| Compound | Space group | Theory | Result |
|---|---|---|---|
| ZnPdY4 | F-43m | r²SCAN | field gradient Vzz (Pd) 13.8 ×10²¹ V/m²; field gradient's asymmetry (Pd) 0.00; quadrupole coupling size (Pd) 220 MHz; highest NQR line (Pd) 65.9 MHz; field gradient Vzz (Zn) 2.28 ×10²¹ V/m²; field gradient's asymmetry (Zn) 0.00 |
| TaCu3TeSe2S | Cm | r²SCAN | field gradient Vzz (Se) -8.32 ×10²¹ V/m²; field gradient's asymmetry (Se) 0.13; field gradient Vzz (S) -4.82 ×10²¹ V/m²; field gradient's asymmetry (S) 0.01; quadrupole coupling size (S) 8.09 MHz; highest NQR line (S) 4.05 MHz |
| Hg6NaF12 | R-3 | r²SCAN | field gradient Vzz (Na) 1.09 ×10²¹ V/m²; field gradient's asymmetry (Na) 0.00; quadrupole coupling size (Na) 2.73 MHz; highest NQR line (Na) 1.37 MHz |
| MgTl2GeCl6 | R-3 | r2SCAN+rVV10 | field gradient Vzz (Tl) 4.66 ×10²¹ V/m²; field gradient's asymmetry (Tl) 0.00; field gradient Vzz (Mg) 0.101 ×10²¹ V/m²; field gradient's asymmetry (Mg) 0.00; quadrupole coupling size (Mg) 0.486 MHz; highest NQR line (Mg) 0.146 MHz |
| Pd3SnTe | Pmmn | r2SCAN+rVV10 | field gradient Vzz (Sn) -6.96 ×10²¹ V/m²; field gradient's asymmetry (Sn) 0.32; field gradient Vzz (Te) -17.6 ×10²¹ V/m²; field gradient's asymmetry (Te) 0.35 |
| Eu3AsSe2 | Immm | r2SCAN+rVV10 | field gradient Vzz (As) 1.06 ×10²¹ V/m²; field gradient's asymmetry (As) 0.96; quadrupole coupling size (As) 7.97 MHz; highest NQR line (As) 4.55 MHz; field gradient Vzz (Se) -0.78 ×10²¹ V/m²; field gradient's asymmetry (Se) 0.45 |
| NbVIr6 | P-6m2 | r²SCAN | field gradient Vzz (Nb) -3.36 ×10²¹ V/m²; field gradient's asymmetry (Nb) 0.00; quadrupole coupling size (Nb) 26.0 MHz; highest NQR line (Nb) 4.33 MHz; field gradient Vzz (V) -1.59 ×10²¹ V/m²; field gradient's asymmetry (V) 0.00 |
| Ca3Ni7Pd2 | R-3m | r²SCAN | field gradient Vzz (Pd) -4.29 ×10²¹ V/m²; field gradient's asymmetry (Pd) 0.00; quadrupole coupling size (Pd) 68.5 MHz; highest NQR line (Pd) 20.5 MHz |
| CsAsS2 | C2/c | r2SCAN+rVV10 | field gradient Vzz (Cs) -7.66 ×10²¹ V/m²; field gradient's asymmetry (Cs) 0.85; quadrupole coupling size (Cs) 0.635 MHz; highest NQR line (Cs) 0.126 MHz; field gradient Vzz (As) -17.6 ×10²¹ V/m²; field gradient's asymmetry (As) 0.83 |
| C8H18N3S3V | P2_1 | r2SCAN+rVV10 | field gradient Vzz (V) -10.6 ×10²¹ V/m²; field gradient's asymmetry (V) 0.69; quadrupole coupling size (V) 13.3 MHz; highest NQR line (V) 2.71 MHz |
| Bi8PdSr4 | Pmm2 | r2SCAN+rVV10 | field gradient Vzz (Pd) -2.24 ×10²¹ V/m²; field gradient's asymmetry (Pd) 0.11; quadrupole coupling size (Pd) 35.7 MHz; highest NQR line (Pd) 10.7 MHz |
| ZnAu8Mg2 | Immm | r²SCAN | field gradient Vzz (Mg) -1.23 ×10²¹ V/m²; field gradient's asymmetry (Mg) 0.23; quadrupole coupling size (Mg) 5.92 MHz; highest NQR line (Mg) 1.76 MHz; field gradient Vzz (Zn) 5.32 ×10²¹ V/m²; field gradient's asymmetry (Zn) 0.12 |
| Bi3Y4Se | Cmmm | r2SCAN+rVV10 | field gradient Vzz (Se) 2.37 ×10²¹ V/m²; field gradient's asymmetry (Se) 0.11 |
| AlFe6V5 | Immm | r²SCAN | field gradient Vzz (Al) 0.29 ×10²¹ V/m²; field gradient's asymmetry (Al) 0.90; quadrupole coupling size (Al) 1.03 MHz; highest NQR line (Al) 0.278 MHz |
| KTlS2H2 | I4/m | r²SCAN | field gradient Vzz (K) -0.65 ×10²¹ V/m²; field gradient's asymmetry (K) 0.00; quadrupole coupling size (K) 0.946 MHz; highest NQR line (K) 0.473 MHz; field gradient Vzz (Tl) -1.36 ×10²¹ V/m²; field gradient's asymmetry (Tl) 0.00 |
| NpLaCaO6 | P-31c | r²SCAN | field gradient Vzz (Ca) 2.81 ×10²¹ V/m²; field gradient's asymmetry (Ca) 0.00; quadrupole coupling size (Ca) 2.77 MHz; highest NQR line (Ca) 0.595 MHz; field gradient Vzz (La) 5.17 ×10²¹ V/m²; field gradient's asymmetry (La) 0.00 |
| Ga2Y2GeSi | Amm2 | r²SCAN | field gradient Vzz (Ga) -5.49 ×10²¹ V/m²; field gradient's asymmetry (Ga) 0.86; quadrupole coupling size (Ga) 22.7 MHz; highest NQR line (Ga) 12.7 MHz; field gradient Vzz (Ge) 8.95 ×10²¹ V/m²; field gradient's asymmetry (Ge) 0.96 |
| Zr4C2Sb | Cmcm | r²SCAN | field gradient Vzz (C) -0.63 ×10²¹ V/m²; field gradient's asymmetry (C) 0.21; field gradient Vzz (Sb) -9.37 ×10²¹ V/m²; field gradient's asymmetry (Sb) 0.44; quadrupole coupling size (Sb) 123 MHz; highest NQR line (Sb) 35.7 MHz |
| Al5Rh2NbTi2 | P4/mbm | r²SCAN | field gradient Vzz (Ti) -6.13 ×10²¹ V/m²; field gradient's asymmetry (Ti) 0.84; quadrupole coupling size (Ti) 36.6 MHz; highest NQR line (Ti) 7.26 MHz; field gradient Vzz (Nb) 4.11 ×10²¹ V/m²; field gradient's asymmetry (Nb) 0.00 |
| SnAlY | Cmcm | r²SCAN | field gradient Vzz (Sn) 10.7 ×10²¹ V/m²; field gradient's asymmetry (Sn) 0.06 |
| Al4IrCeSi2 | P4/mmm | r²SCAN | field gradient Vzz (Al) 3.51 ×10²¹ V/m²; field gradient's asymmetry (Al) 0.85; quadrupole coupling size (Al) 12.5 MHz; highest NQR line (Al) 3.38 MHz |
| La2V2N5 | C2/m | r²SCAN | field gradient Vzz (La) 17.7 ×10²¹ V/m²; field gradient's asymmetry (La) 0.15; quadrupole coupling size (La) 88.1 MHz; highest NQR line (La) 18.8 MHz; field gradient Vzz (V) -3.44 ×10²¹ V/m²; field gradient's asymmetry (V) 0.48 |
| SrPt2Sn2 | P4/nmm | r²SCAN | field gradient Vzz (Sr) 1.01 ×10²¹ V/m²; field gradient's asymmetry (Sr) 0.00; quadrupole coupling size (Sr) 7.47 MHz; highest NQR line (Sr) 1.25 MHz |
| Ni2Y2SiC | Immm | r²SCAN | field gradient Vzz (Y) 10.4 ×10²¹ V/m²; field gradient's asymmetry (Y) 0.32; field gradient Vzz (Ni) -1.35 ×10²¹ V/m²; field gradient's asymmetry (Ni) 0.49; quadrupole coupling size (Ni) 5.28 MHz; highest NQR line (Ni) 2.74 MHz |
| Li2RuBr6 | P-31m | r2SCAN+rVV10 | field gradient Vzz (Li) 0.00 ×10²¹ V/m²; field gradient Vzz (Ru) 20.0 ×10²¹ V/m²; field gradient's asymmetry (Ru) 0.02; quadrupole coupling size (Ru) 223 MHz; highest NQR line (Ru) 66.8 MHz; field gradient Vzz (Br) 35.4 ×10²¹ V/m² |
| NaSeO2 | P2/c | r2SCAN+rVV10 | field gradient Vzz (Na) -1.15 ×10²¹ V/m²; field gradient's asymmetry (Na) 0.66; quadrupole coupling size (Na) 2.89 MHz; highest NQR line (Na) 1.54 MHz; field gradient Vzz (Se) -25.6 ×10²¹ V/m²; field gradient's asymmetry (Se) 0.93 |
| Ga12TiY3 | P4/mmm | r²SCAN | field gradient Vzz (Ti) -2.32 ×10²¹ V/m²; field gradient's asymmetry (Ti) 0.00; quadrupole coupling size (Ti) 13.8 MHz; highest NQR line (Ti) 2.97 MHz |
| RuPrO3 | Pnma | r²SCAN | field gradient Vzz (Ru) -12.4 ×10²¹ V/m²; field gradient's asymmetry (Ru) 0.59; quadrupole coupling size (Ru) 138 MHz; highest NQR line (Ru) 39.2 MHz |
| TlRb3O2 | Pmmn | r2SCAN+rVV10 | field gradient Vzz (Tl) 69.9 ×10²¹ V/m²; field gradient's asymmetry (Tl) 0.35; field gradient Vzz (O) 4.93 ×10²¹ V/m²; field gradient's asymmetry (O) 0.65; quadrupole coupling size (O) 3.05 MHz; highest NQR line (O) 0.855 MHz |
| C14H8Cl2O2 | P2/c | r2SCAN+rVV10 | field gradient Vzz (O) -17.6 ×10²¹ V/m²; field gradient's asymmetry (O) 0.28; quadrupole coupling size (O) 10.9 MHz; highest NQR line (O) 3.22 MHz; field gradient Vzz (Cl) 34.2 ×10²¹ V/m²; field gradient's asymmetry (Cl) 0.15 |
| ScNa3Sb2Se6 | C2/m | r2SCAN+rVV10 | field gradient Vzz (Sc) 0.29 ×10²¹ V/m²; field gradient's asymmetry (Sc) 0.33; quadrupole coupling size (Sc) 1.54 MHz; highest NQR line (Sc) 0.327 MHz; field gradient Vzz (Sb) -0.33 ×10²¹ V/m²; field gradient's asymmetry (Sb) 0.65 |
| Cr2KCl6 | P-31m | r2SCAN+U+rVV10 | field gradient Vzz (K) -1.29 ×10²¹ V/m²; field gradient's asymmetry (K) 0.39; quadrupole coupling size (K) 1.87 MHz; highest NQR line (K) 0.960 MHz; field gradient Vzz (Cr) 5.35 ×10²¹ V/m²; field gradient's asymmetry (Cr) 0.04 |